RPA@r2SCAN run on AuPd4 (space group Immm) finished: relative energy vs. the I4/mmm polymorph = -6.14 meV per atom